NbCoSi (Pnma); DFT (PBEsol); ΔEf -0.81 eV atom⁻¹